First-principles data

NaAgHgGeSSe3 in P1 | LDA (remark: doubtful: it includes the strain energy of another functional's geometry) | energy of mixing from Ag2HgGeSSe3 and Na2HgGeSSe3 in the Cm structure 12.96 meV/atom